Calculated properties

Calculations on AgIn5S8 in F-43m with DFT-HSE06 yield a bulk modulus in HSE06 of 72 GPa, a shear modulus in HSE06 of 22 GPa and a Young's modulus in HSE06 of 60.9 GPa.
With r²SCAN+rVV10, we obtain for Na3DyBi2Se6 in C2/m (remark: 4f levels left out) an energy above hull of 3 meV/atom, a density of 5.99 g/cm³ and a formation energy with spin-orbit coupling of -1.189 eV/atom.
With SevenNet-l3i5 (machine-learned potential), we obtain for Sb1 Se2 Sn1 in P21/m (remark: without LO-TO splitting) a highest zone-center phonon of 186 cm-1.
With r²SCAN+rVV10 with HSE06 band edges, we obtain for RbCl(100) contacted by In(001) (remark: this method failed a lab check: a barrier's change between two metals on one substrate) an electron barrier of 2.90 eV and a hole barrier of 3.40 eV.